DFT results

With r2SCAN+rVV10, we obtain for C<sub>10</sub>H<sub>20</sub>MgO<sub>12</sub> in P-1 an E above hull of 123 meV atom⁻¹, an E<sub>coh</sub> of 4.54 eV per atom and a D<sub>calc</sub> of 1.67 g/cc.
With r²SCAN, we obtain for NaPbYF<sub>6</sub> in P4<sub>2</sub>nm an E above hull of 98 meV atom⁻¹, an E<sub>coh</sub> of 4.90 eV per atom, a D<sub>calc</sub> of 4.65 g/cc and a spin-orbit-corrected formation energy per atom of -3.386 eV per atom.
Calculations on LaAuSnTe<sub>3</sub> in P2<sub>1</sub>/m with r2SCAN+rVV10 yield an E above hull of 86 meV atom⁻¹, an E<sub>coh</sub> of 4.00 eV per atom, a D<sub>calc</sub> of 7.44 g/cc and a spin-orbit-corrected formation energy per atom of -0.822 eV per atom.
With r2SCAN+rVV10, we obtain for BaBi<sub>2</sub>S<sub>4</sub> in Cc an E above hull of 56 meV atom⁻¹, an E<sub>coh</sub> of 3.83 eV per atom, a D<sub>calc</sub> of 6.03 g/cc and a spin-orbit-corrected formation energy per atom of -0.939 eV per atom.
With r2SCAN+U, we obtain for K2NaVF6 in R-3m an E above hull of 0.0 meV atom⁻¹ and a D<sub>calc</sub> of 3.10 g/cc.
Calculations on Na<sub>3</sub>PuV<sub>2</sub>S<sub>6</sub> in C2/m with r²SCAN yield an E above hull of 3 meV atom⁻¹, an E<sub>coh</sub> of 4.32 eV per atom, a D<sub>calc</sub> of 4.28 g/cc and a spin-orbit-corrected formation energy per atom of -1.535 eV per atom.
Calculations on YAg<sub>2</sub>O<sub>4</sub> in C2/c with r²SCAN yield an E above hull of 0.0 meV atom⁻¹, an E<sub>coh</sub> of 4.54 eV per atom and a D<sub>calc</sub> of 6.96 g/cc.
With r2SCAN+rVV10, we obtain for Sr<sub>2</sub>HfTe<sub>4</sub> in Pbam an E above hull of 86 meV atom⁻¹, an E<sub>coh</sub> of 4.44 eV per atom, a D<sub>calc</sub> of 5.92 g/cc and a spin-orbit-corrected formation energy per atom of -1.492 eV per atom.
Calculations on NaBaCoF<sub>6</sub> in P2<sub>1</sub>/c with r2SCAN+U yield an E above hull of 4 meV atom⁻¹ and a D<sub>calc</sub> of 4.15 g/cc.
With r2SCAN+rVV10, we obtain for Mg5O4(OH)2 in P-3m1 an E above hull of 17 meV atom⁻¹, an E<sub>coh</sub> of 4.95 eV per atom and a D<sub>calc</sub> of 3.21 g/cc.
Calculations on AcFeSbO6 in P-31c with r2SCAN+U yield an E above hull of 37 meV atom⁻¹, a D<sub>calc</sub> of 6.56 g/cc and a spin-orbit-corrected formation energy per atom of -2.226 eV per atom.
With r²SCAN, we obtain for CuPdF<sub>4</sub> in Pc an E above hull of 25 meV atom⁻¹, an E<sub>coh</sub> of 3.52 eV per atom and a D<sub>calc</sub> of 5.40 g/cc.
Calculations on Li<sub>5</sub>PaSe<sub>5</sub> in C2/m with r²SCAN yield an E above hull of 41 meV atom⁻¹, an E<sub>coh</sub> of 3.90 eV per atom, a D<sub>calc</sub> of 4.25 g/cc and a spin-orbit-corrected formation energy per atom of -1.461 eV per atom.
With r²SCAN, we obtain for NaIr(SO<sub>4</sub>)<sub>2</sub> in C2/m an E above hull of 0.0 meV atom⁻¹, an E<sub>coh</sub> of 4.45 eV per atom, a D<sub>calc</sub> of 4.61 g/cc and a spin-orbit-corrected formation energy per atom of -1.390 eV per atom.
Calculations on vanadium trioxide in Iba2 with r2SCAN+U yield an E above hull of 0.0 meV atom⁻¹ and a D<sub>calc</sub> of 4.78 g/cc. When V2O3 (karelianite, corundum type, R-3c) is measured, the density is 5.016 g/cm³ (X-ray density).
With r²SCAN, we obtain for NiInPaS<sub>3</sub> in Cmcm an E above hull of 36 meV atom⁻¹, an E<sub>coh</sub> of 4.91 eV per atom, a D<sub>calc</sub> of 6.09 g/cc and a spin-orbit-corrected formation energy per atom of -1.198 eV per atom.
Calculations on C<sub>13</sub>H<sub>15</sub>NO<sub>4</sub>Zn in P-1 with r2SCAN+rVV10 yield an E above hull of 136 meV atom⁻¹, an E<sub>coh</sub> of 4.85 eV per atom and a D<sub>calc</sub> of 1.74 g/cc.
With r2SCAN+rVV10, we obtain for Cs<sub>2</sub>Na<sub>2</sub>NpS<sub>4</sub> in C2/m an E above hull of 44 meV atom⁻¹, an E<sub>coh</sub> of 3.89 eV per atom, a D<sub>calc</sub> of 4.40 g/cc and a spin-orbit-corrected formation energy per atom of -1.550 eV per atom.
With r²SCAN, we obtain for SrZrTeO<sub>6</sub> in P-31c an E above hull of 21 meV atom⁻¹, an E<sub>coh</sub> of 5.51 eV per atom, a D<sub>calc</sub> of 5.00 g/cc and a spin-orbit-corrected formation energy per atom of -2.526 eV per atom.
Calculations on AuSc<sub>3</sub>O<sub>6</sub> in P-1 with r²SCAN yield an E above hull of 20 meV atom⁻¹, an E<sub>coh</sub> of 6.17 eV per atom, a D<sub>calc</sub> of 6.20 g/cc and a spin-orbit-corrected formation energy per atom of -2.925 eV per atom.
With r2SCAN+rVV10, we obtain for Mg<sub>2</sub>Cd<sub>2</sub>TeSe<sub>3</sub> in C2 an E above hull of 49 meV atom⁻¹, an E<sub>coh</sub> of 3.11 eV per atom, a D<sub>calc</sub> of 4.61 g/cc and a spin-orbit-corrected formation energy per atom of -0.995 eV per atom.
Calculations on selenium disulphide in C2 with r2SCAN+rVV10 yield an E above hull of 65 meV atom⁻¹, an E<sub>coh</sub> of 2.89 eV per atom and a D<sub>calc</sub> of 2.93 g/cc.
With r2SCAN+rVV10, we obtain for aluminium selenide in Imm2 an E above hull of 9 meV atom⁻¹, an E<sub>coh</sub> of 4.11 eV per atom and a D<sub>calc</sub> of 3.90 g/cc. Experimentally, Al2Se3 (phase not stated) has a cohesive energy of 3.93 eV per atom (heats of formation). Experimentally, Al2Se3 (α) has a density of 3.91 g/cm³.
With r2SCAN+U, we obtain for La<sub>2</sub>MgFeO<sub>6</sub> in C2/m an E above hull of 15 meV atom⁻¹ and a D<sub>calc</sub> of 6.30 g/cc.
Calculations on Tl5UTe5 in P-1 with r2SCAN+rVV10 yield an E above hull of 101 meV atom⁻¹, an E<sub>coh</sub> of 3.18 eV per atom, a D<sub>calc</sub> of 7.74 g/cc and a spin-orbit-corrected formation energy per atom of -0.391 eV per atom.
With r²SCAN, we obtain for BiMgRuO<sub>6</sub> in P-31c an E above hull of 80 meV atom⁻¹, an E<sub>coh</sub> of 4.42 eV per atom, a D<sub>calc</sub> of 6.68 g/cc and a spin-orbit-corrected formation energy per atom of -1.335 eV per atom.
Calculations on TlPb2CeBr8 in P2/m with r2SCAN+U yield an E above hull of 47 meV atom⁻¹ and a D<sub>calc</sub> of 5.02 g/cc.
Calculations on Cs<sub>2</sub>Tl<sub>4</sub>O<sub>7</sub> in P-31m with r²SCAN yield an E above hull of 14 meV atom⁻¹, an E<sub>coh</sub> of 3.24 eV per atom, a D<sub>calc</sub> of 8.50 g/cc and a spin-orbit-corrected formation energy per atom of -0.943 eV per atom.
With r2SCAN+U+rVV10, we obtain for Tl<sub>3</sub>FeCl<sub>6</sub> in Cmc2<sub>1</sub> an E above hull of 67 meV atom⁻¹, a D<sub>calc</sub> of 4.55 g/cc and a spin-orbit-corrected formation energy per atom of -1.036 eV per atom.
With r2SCAN+rVV10, we obtain for HfS<sub>2</sub>Br<sub>2</sub> in P-1 an E above hull of 18 meV atom⁻¹, an E<sub>coh</sub> of 4.48 eV per atom, a D<sub>calc</sub> of 5.16 g/cc and a spin-orbit-corrected formation energy per atom of -1.319 eV per atom.
With r2SCAN+U+rVV10, we obtain for CdMn<sub>2</sub>Br<sub>6</sub> in C2/m an E above hull of 2 meV atom⁻¹ and a D<sub>calc</sub> of 4.69 g/cc.
With r2SCAN+U, we obtain for NiSnF<sub>4</sub> in P-1 an E above hull of 22 meV atom⁻¹, a D<sub>calc</sub> of 5.24 g/cc and a spin-orbit-corrected formation energy per atom of -2.336 eV per atom.